DFT results

1. Ca3IrPt2Sn3 [P-62m, hexagonal]: r2SCAN net moment 0.00 μB per atom
2. VMn2As [Fm-3m, cubic]: r2SCAN density 6.86 g/cm³, energy above competing phases 273 meV/atom, cohesive energy 3.61 eV/atom, states at Fermi level 0.89 per eV per atom
3. Ga2PAs [R-3m, rhombohedral]: GFN1-xTB (tight binding) shear modulus (Hill average) 29.12 GPa, Young's modulus (Hill average) 77.28 GPa, elastic constant C11 112.6 GPa, elastic constant C12 53.99 GPa, elastic constant C13 57.87 GPa, elastic constant C33 104.8 GPa
4. Rb2CaSnPo4 [I-42m, tetragonal], temperature: 300: PET-MAD, anharmonic (SCPH), on a structure that the potential relaxed and DFT didn't lowest static frequency in the superlattice at 300 K by SCPH in a learned potential -7 cm⁻¹, static frequency of the softest mode that doubles the cell at 300 K by SCPH in a learned potential -7 cm⁻¹, static frequency of the lowest optical mode at Γ, if it's polar, at 300 K by SCPH in a learned potential 31 cm⁻¹, anharmonicity σ, with zero-point motion, at 300 K by SCPH in a learned potential 0.29, vibrational free energy at 300 K by SCPH in a learned potential -89.7 meV per atom, anharmonicity σ, without zero-point motion, at 300 K by SCPH in a learned potential 0.28